{"compound": "Sn₈Cd₃Be₄TcP₁₆", "space_group": "I4̄, No. 82", "method": "r2SCAN", "remark": "the magnetic order is undecided", "net magnetic moment per f.u. [μB]": 0.6}
{"compound": "Fe₃CoN₄", "space_group": "P4̄3m, No. 215", "method": "r2SCAN", "net magnetic moment per f.u. [μB]": 1.2}
{"compound": "Al₂OsCo", "space_group": "P4/mmm, No. 123", "method": "r2SCAN", "net magnetic moment per f.u. [μB]": 0.00}
{"compound": "GdCoB2", "space_group": "Cc", "method": "r2SCAN", "remark": "another spin order may be lower", "net magnetic moment per f.u. [μB]": 7.00}
{"compound": "Ru2CoNi3", "space_group": "P3m1", "method": "PBEsol+SOC", "remark": "another spin order may be lower", "net magnetic moment per f.u. [μB]": 2.88}
{"compound": "ScBC₂N₂", "space_group": "R3̄m, No. 166", "method": "r2SCAN", "net magnetic moment per f.u. [μB]": 0.00}
{"compound": "SrRh3Ga2", "space_group": "P6/mmm", "method": "r2SCAN", "net magnetic moment per f.u. [μB]": 0.00}
{"compound": "w-InN", "method": "r²SCAN+rVV10", "net magnetic moment per f.u. [μB]": 0.00}
{"compound": "full-Heusler SnTaCo₂", "method": "r2SCAN", "net magnetic moment per f.u. [μB]": 2.99}
{"compound": "ZnMgS₂", "space_group": "Pna2₁, No. 33", "method": "r²SCANh", "net magnetic moment per f.u. [μB]": 0.00}
{"compound": "Cu₄Nb", "space_group": "P2/m, No. 10", "method": "r2SCAN", "net magnetic moment per f.u. [μB]": 0.00}
{"compound": "MgTm", "space_group": "Pm3̄m, No. 221", "method": "PBE", "remark": "other calculations of this phase find no net moment", "net magnetic moment per f.u. [μB]": 1.25}
{"compound": "NiSe₂O₆", "space_group": "P2₁/c, No. 14", "method": "r²SCAN+U", "net magnetic moment per f.u. [μB]": 0.00}
{"compound": "GaCoMo₄Se₈", "space_group": "F4̄3m, No. 216", "method": "HSE06", "remark": "another spin order may be lower", "net magnetic moment per f.u. [μB]": 2.00}
{"compound": "KCrSCl2", "space_group": "P4/mmm", "method": "r²SCAN+rVV10", "net magnetic moment per f.u. [μB]": 3.0}
{"compound": "Mn₂CaRb₃Cl₉", "space_group": "P3̄m1, No. 164", "method": "r²SCAN+U+rVV10", "net magnetic moment per f.u. [μB]": 0.00}
{"compound": "MgScSi", "space_group": "I4/mmm, No. 139", "method": "r2SCAN", "net magnetic moment per f.u. [μB]": 0.00}
{"compound": "Ba2GaNbO6", "space_group": "Fm-3m", "method": "r2SCAN", "net magnetic moment per f.u. [μB]": 0.00}
{"compound": "BaCu2Se2", "space_group": "I4/mmm", "method": "PBE", "net magnetic moment per f.u. [μB]": 0.00}
{"compound": "Mg₁₄GeTe₁₆", "space_group": "I4̄2m, No. 121", "method": "r²SCAN+rVV10", "net magnetic moment per f.u. [μB]": 0.00}
{"compound": "Na₂GeSe₃", "space_group": "Cmc2₁, No. 36", "method": "r²SCAN+rVV10", "net magnetic moment per f.u. [μB]": 0.00}
{"compound": "Fe₄TiSc", "space_group": "F4̄3m, No. 216", "method": "r2SCAN", "net magnetic moment per f.u. [μB]": 6.83}
{"compound": "antiperovskite Mn3SnN", "space_group": "Pm-3m", "method": "r2SCAN", "remark": "the magnetic order is undecided", "net magnetic moment per f.u. [μB]": 0.00}
{"compound": "Bi₂Ga₆Rh₄Ru₄K", "space_group": "P4/mmm, No. 123", "method": "r2SCAN", "net magnetic moment per f.u. [μB]": 0.00}